Task: estimate the r2SCAN shifted to the HSE06 gap result for RbCrUO<sub>6</sub>(OH)·H<sub>2</sub>O (P2<sub>1</sub>/c, #14).
Answer: refractive index at long wavelengths 1.84, electronic permittivity 3.39, refractive index at 589 nm 1.90, birefringence at long wavelengths 0.025, birefringence at 589 nm 0.025 and Abbe number 18

Task: estimate the r2SCAN+rVV10 shifted to the HSE06 gap result for Cd<sub>3</sub>CaBr<sub>8</sub> (R-3m, #166).
Answer: refractive index at long wavelengths 1.94, electronic permittivity 3.75, refractive index at 589 nm 1.99, birefringence at long wavelengths 0.029, birefringence at 589 nm 0.031 and Abbe number 27

Q: What does r2SCAN+rVV10 shifted to the HSE06 gap give for VRbS<sub>3</sub> (Cmc2<sub>1</sub>, #36)?
A: The refractive index at long wavelengths is 2.72, the electronic permittivity is 7.40, the refractive index at 589 nm is 3.97, the birefringence at long wavelengths is 0.382, the birefringence at 589 nm is 1.838 and the onset of direct absorption at 1 per μm is 1.82 eV.

Task: estimate the r2SCAN shifted to the HSE06 gap result for WO<sub>3</sub> (P2<sub>1</sub>2<sub>1</sub>2<sub>1</sub>, #19).
Answer: refractive index at long wavelengths 2.28, electronic permittivity 5.22, refractive index at 589 nm 2.39, birefringence at long wavelengths 0.147, birefringence at 589 nm 0.187 and Abbe number 16
In the lab, WO3 (P21/c) shows a refractive index of 2.3, an electronic permittivity of 5 (300 K) and a size of the birefringence of 0.42 (single crystal, 298 K, maximum birefringence, modified Chaulnes method).